## Bi<sub>2</sub>Ba<sub>2</sub>O<sub>2</sub>TeS<sub>2</sub> (space group C2/m)
DFT (LDA) results
remark: doubtful: it includes the strain energy of another functional's geometry
enthalpy of mixing ΔH<sub>mix</sub> from the C2/m end members Ba<sub>2</sub>Bi<sub>2</sub>O<sub>2</sub>S<sub>3</sub> and Ba<sub>2</sub>Bi<sub>2</sub>O<sub>2</sub>Te<sub>3</sub>: 38.12 meV per atom